tetragonal TaNb$_{2}$In (space group P4/mmm, no. 123) by r²SCAN → conventional cell volume (4 atoms) 74.48 Å³, volume per atom 18.62 Å³
trigonal Nb$_{4}$Ru$_{2}$Mo$_{3}$ (space group P$\bar{3}$m1, no. 164) by r²SCAN → volume of the unit cell (Z = 1) 145.7 Å³
tetragonal Mg$_{6}$In$_{2}$N (space group P4/mmm, no. 123) by r²SCAN → cell volume V (9 atoms) 170.5 Å³
monoclinic IrRhAl$_{4}$ (space group C2/m, no. 12) by optB88-vdW → unit-cell volume (Z = 2) 171.6 Å³